DFT (r2SCAN) gives Y$_6$CoIr [Pmc2$_1$] a plasma frequency of 1.44 eV, an rms electron group velocity at E$_F$ of 1.52 ×10⁵ m/s, an interconnect figure of merit ρλ of 40.4 ×10⁻¹⁶ Ω m², a smallest principal plasma frequency of 1.34 eV, a max. plasma freq. of 1.59 eV and a resistivity × MFP along the best axis of 34.5 ×10⁻¹⁶ Ω m².

hybrid DFT (HSE06) gives Cr migration by the interstitial mechanism in HfO2 (polar orthorhombic, charge 0, unpaired electrons: 2) (remark: If the spin changes on the way, to 4 unpaired electrons, the barrier in r2SCAN could be as low as 1.75 eV; If the spin changes on the way, to 4 unpaired electrons, the barrier in HSE06 could be as low as 1.60 eV; this method missed its lab check) a barrier height for migration in the [0 0 1] direction of 2.28 eV.

DFT (r2SCAN) gives Mg$_2$Rh$_5$AgB$_2$ [P4/mbm] a real part of the dielectric function at 633 nm of -3.5 and an imaginary permittivity ε″ at 633 nm of 20.

r2SCAN with spin–orbit coupling gives V$_3$Cr$_7$ [C2/m] a magnetocrystalline anisotropy coefficient of 0.039 MJ/m³, a magnetocrystalline anisotropy (MCA) of 0.0031 meV per magnetic atom and a spin part of the magnetisation of 0.17 T.

In experiments on AlN (P63mc), the Debye temperature is 1150 K (298 K). DFT (PBEsol) gives AlN [P4$_2$/mnm] a Θ$_D$ (elastic) of 833.5 K.

DFT (r2SCAN) predicts that Cu$_3$Ag$_2$Al$_8$ [Cmmm] has an interband contribution to ε$_2$ at 3 eV of 22 and an interband contribution to ε$_2$ at 5 eV of 4.3.

DFT (r2SCAN) gives ScCuSi$_2$ [Cmcm] a Bader partial charge averaged over Sc sites of 1.54 e, a Bader partial charge averaged over Cu sites of -0.28 e and a Bader partial charge averaged over Si sites of -0.63 e.

r2SCAN+rVV10 gives Mg$_3$HgSe$_4$ [P$\bar{4}$3m] (gap: HSE06, wavelength: 589, thickness: 500) a theoretical Kane energy at the minimum direct band gap of 9.13 eV.

DFT (r2SCAN) predicts that Ni$_7$Sn [Fm$\bar{3}$m] has a net spin moment with SOC of 3.50 μB per formula unit.

DFT (r2SCAN) predicts that CuBiTiS4 [Imma] has a theoretical E$_{gap}$ of 0.0 eV.

HSE06+D3(BJ) predicts that BiTaS$_4$ [P2/m] has a ΔE$_f$ of -0.8 eV/atom.

DFT (r2SCAN) predicts that Li$_5$RhO$_4$ [P2/m] has an energy above the convex hull of 12 meV/atom, an atomization energy per atom of 4.22 eV/atom and a density ρ of 4.01 g/cm^3.

r2SCAN+rVV10 shifted to the HSE06 gap gives C$_{14}$H$_{10}$ClN$_3$O$_4$ [P$\bar{1}$] a refractive index extrapolated to infinite wavelength of 1.88, a high-frequency dielectric constant ε$_∞$ of 3.52, a n(589 nm) of 1.99, a Δn(λ → ∞) of 0.593, a Δn at 589 nm of 0.777 and a direct absorption edge (α = 1 μm⁻¹) of 2.30 eV.

r2SCAN+rVV10 gives Nb$_8$Mo (133) [Fmmm] a workfunction of 4.7 eV.

DFT (r2SCAN) gives Zr8Pd3Cu [P4/mmm] a mean Zr Bader volume of 17.9 Å3, a mean Pd Bader volume of 23.3 Å3 and a mean Cu Bader volume of 20.0 Å3.

DFT (PBEsol) gives Cs$_2$PdH$_4$ (100) [P4$_2$/mnm] (15.3 Å film) a VBM depth below vacuum of 4.2 eV.

DFT (r2SCAN) predicts that HfNbGa2 [Amm2] has a shear modulus μ of 74.0 GPa, a modulus of elasticity of 190 GPa, a Poisson's ratio (μ) of 0.29, a density ρ of 9.82 g/cm^3, a bulk modulus of elasticity of 148 GPa and a universal elastic anisotropy index of 1.5.

DFT (LDA) gives Ti2N [P-31m] a density of states within about 0.2 eV of the Fermi energy of 0.820 states/eV per atom.

DFT (r2SCAN) predicts that NdPaC$_2$ (01$\bar{1}$8) [R$\bar{3}$m] has a surface energy per unit area of 1.4 J/m^2.

DFT (r2SCAN) predicts that CdTcO$_4$I [C2/m] has an energy above the convex hull of 10 meV/atom, an atomization energy per atom of 4.17 eV/atom, a density ρ of 4.15 g/cm^3 and a ΔE$_f$ with SOC of -1.313 eV/atom.

DFT (r2SCAN) gives Mo$_{12}$Ge$_3$Si [Pmmm] a compression modulus of 256 GPa.

DFT (r2SCAN) gives Y$_4$Ga$_2$C [I4/mmm] a plasma frequency of 0.70 eV, an rms electron group velocity at E$_F$ of 2.66 ×10⁵ m/s, an interconnect figure of merit ρλ of 311 ×10⁻¹⁶ Ω m², a smallest principal plasma frequency of 0.53 eV, a max. plasma freq. of 0.96 eV and a resistivity × MFP along the best axis of 171 ×10⁻¹⁶ Ω m².

HISS predicts that Pt4SSe4Te3 [Pm] has a theoretical E$_{gap}$ of 0.0 eV.

DFT (r2SCAN) predicts that NiCu [Cm] has a worst-axis resistivity scaling figure of merit ρ$_0$ × λ of 16.8 ×10⁻¹⁶ Ω m².